Simulation summary

With r2SCAN meta-GGA, we obtain for K3Ba70(BO3)24P23 (C2/m, monoclinic) a magnetic moment of 0.00 μB per formula unit.
With r2SCAN+rVV10, we obtain for the hafnium zirconium iodide HfZr2I6 (P21/m, monoclinic) a magnetic moment of 0.00 μB per formula unit.
With WC, we obtain for MnIr2Zn intermetallic (Fm-3m, cubic) (remark: not the ground state) a magnetic moment of 3.09 μB per formula unit.
With HSE06 hybrid DFT, we obtain for Gd2Co5IrPt4 intermetallic (Immm, orthorhombic) (remark: doubtful: the cell isn't fully relaxed; another spin order may be lower) a magnetic moment of 25.95 μB per formula unit.
Calculations on the zirconium niobium silicide ZrNbSi (I4/mmm, tetragonal) with r2SCAN meta-GGA yield a magnetic moment of 0.00 μB per formula unit.
With r2SCAN meta-GGA, we obtain for PdTl intermetallic (P63/mmc, hexagonal) a magnetic moment of 0.00 μB per formula unit.
Calculations on the hafnium osmium antimonide Hf2Os3Sb2 (R3m, rhombohedral) with rev-vdW-DF2 yield a magnetic moment of 0.00 μB per formula unit.
With r2SCAN+rVV10, we obtain for the calcium chromium oxide CaCr2O6 (C2/c, monoclinic) a magnetic moment of 2.00 μB per formula unit.
Calculations on the silver manganese fluoride Ag6MnF12 (R-3, rhombohedral) with r2SCAN+U yield a magnetic moment of 1.00 μB per formula unit.
Calculations on FeNi9Zn2 intermetallic (P4/mmm, tetragonal) with PBEsol+SOC yield a magnetic moment of 6.32 μB per formula unit.
With PBEsol+SOC, we obtain for the iron iodide FeI3 (C2/m, monoclinic) (remark: other calculations of this phase find no net moment) a magnetic moment of 4.42 μB per formula unit.
With r2SCAN meta-GGA, we obtain for FeSnVO6 (P42nm) a magnetic moment of 0.00 μB per formula unit.
Calculations on the rubidium chromium fluoride Rb3CrF6 (Fm-3m, cubic) with r2SCAN meta-GGA yield a magnetic moment of 3.0 μB per formula unit.
Calculations on BaPbAlTaO6 (F-43m, cubic) with r2SCAN meta-GGA yield a magnetic moment of 0.00 μB per formula unit.
Calculations on the lithium palladium antimonide Li2PdSb (F-43m, cubic) with r2SCAN+rVV10 yield a magnetic moment of 0.00 μB per formula unit.
Calculations on RbKMnSe2S (C2/m) with r2SCAN+rVV10 yield a magnetic moment of 0.00 μB per formula unit.